Calculated properties

Crystal & Symmetry & Method & Result \\
\hline
In4GaAs4Sb & R3m & PET-OMAD-S (machine-learned potential) & shear modulus (Hill average) 26.06 GPa; Young's modulus (Hill average) 67.10 GPa; elastic constant C11 93.26 GPa; elastic constant C12 34.79 GPa; elastic constant C13 29.21 GPa; elastic constant C33 100.2 GPa \\
Zn3AlAs3 & C222_1 & r2SCAN+rVV10 & energy of formation -0.26 eV per atom \\
Ga3AsS3 & P6_3mc & r2SCAN+rVV10 & energy of formation -0.68 eV per atom \\
UCr2Si2 & I4/mmm & DFT-r2SCAN & reflectance (450 nm) 48 %; reflectance (550 nm) 51 %; reflectance (633 nm) 52 %; reflectance (650 nm) 52 % \\